PET-OMAD-S (machine-learned potential) run on Cd2HgS2Se [P3m1] finished: unit cell volume = 156.1 Å³, number of formula units Z = 1
vdW-DF3-opt1 run on SrTlClBr2 [P21/m] finished: unit cell volume = 330.7 Å³, number of formula units Z = 2
DFT-LDA run on rock-salt lead monoselenide finished: unit cell volume = 216.4 Å³, number of atoms in the cell = 8
DFT (PBE) run on B2 IrAl [Pm-3m] finished: unit cell volume = 27.42 Å³, number of atoms in the cell = 2, volume per atom = 13.71 Å³
r²SCAN+rVV10 run on LuPd [Cmcm] finished: unit cell volume (Z = 4) = 163.8 Å³, volume per atom = 20.47 Å³
r²SCAN+rVV10 run on LiGdHg7Zn7Se8S8 [Cm] finished: unit cell volume (64 atoms) = 1507 Å³, volume per atom = 23.55 Å³
r2SCAN meta-GGA run on Pd6Tl2H [P4/mmm] finished: unit cell volume = 134.7 Å³, number of formula units Z = 1
PET-OMAD-S (machine-learned potential) run on Sb [I41/amd] finished: unit cell volume = 112.8 Å³, number of atoms in the cell = 4
HSE06 hybrid DFT run on half-Heusler lithium zinc phosphide finished: unit cell volume (12 atoms) = 188.2 Å³
DFT-LDA run on RbKBr2 [P4/mmm] finished: unit cell volume = 119.7 Å³, number of formula units Z = 1
r²SCAN+rVV10 run on InSbO2F4 [P2/c] finished: unit cell volume = 409.0 Å³, number of formula units Z = 4, volume per atom = 12.78 Å³
BLYP run on L12 TaRh3 finished: unit cell volume = 61.67 Å³, number of atoms in the cell = 4
r2SCAN meta-GGA run on Sr2Pt3AgAl4 [P-4m2] finished: unit cell volume = 201.8 Å³, number of atoms in the cell = 10, volume per atom = 20.18 Å³
r2SCAN meta-GGA run on BaV3O6 [Immm] finished: unit cell volume = 472.8 Å³, number of formula units Z = 4
DFT (PBE) run on Cs5GdS4 [I222] finished: unit cell volume = 918.6 Å³, number of formula units Z = 2
r²SCAN+rVV10 run on spinel Tm2CdS4 finished: unit cell volume (56 atoms) = 1356 Å³
HSE06+D3 run on ZrS2I2 [P-1] finished: unit cell volume = 317.5 Å³, number of formula units Z = 2
r²SCANh run on ThHf2N4 [Cmcm] finished: unit cell volume = 371.0 Å³, number of formula units Z = 4
SevenNet-l3i5 (machine-learned potential) run on Ti6BiSb [P-6m2] finished: unit cell volume = 146.0 Å³, number of atoms in the cell = 8
r²SCAN+rVV10 run on Cs5AgP2 [P63/mmc] finished: unit cell volume (16 atoms) = 637.4 Å³
PET-OMAD-S+D3(BJ) (machine-learned potential) run on C2ClNO [P-1] finished: unit cell volume = 171.1 Å³, number of atoms in the cell = 10, volume per atom = 17.11 Å³
DFT (PBE) run on Au2NiSn3 [R-3c] finished: unit cell volume (hexagonal axes, Z = 6) = 777.0 Å³
DFT (PBEsol) run on Mg3STe2 [P-3m1] finished: unit cell volume = 137.1 Å³, number of atoms in the cell = 6
r2SCAN meta-GGA run on Fe5Ru4Si3 [Imm2] finished: unit cell volume = 293.7 Å³, number of atoms in the cell = 24
r²SCAN+SOC run on CaGeP2 [I-42d] finished: unit cell volume = 368.8 Å³, number of atoms in the cell = 16, volume per atom = 23.05 Å³
DFT (PBE) run on Ba3Ca3HgSn2 [P-62m] finished: unit cell volume = 346.5 Å³, number of atoms in the cell = 9
r2SCAN meta-GGA run on LaSc2S4Cl [P4/mmm] finished: unit cell volume (8 atoms) = 229.4 Å³
DFT (PBEsol) run on As [Im-3m] finished: unit cell volume = 36.25 Å³, number of atoms in the cell = 2
r2SCAN meta-GGA run on WPd3 [Pmmn] finished: unit cell volume = 118.4 Å³, number of atoms in the cell = 8
rev-vdW-DF2 run on ZnSbI [Cmcm] finished: unit cell volume (Z = 4) = 411.5 Å³, volume per atom = 34.29 Å³
r²SCAN+rVV10 run on TiNi5 [F-43m] finished: unit cell volume (Z = 4) = 271.2 Å³
DFT (PBEsol) run on W4Ag [I4/mmm] finished: unit cell volume = 159.6 Å³, number of formula units Z = 2, volume per atom = 15.96 Å³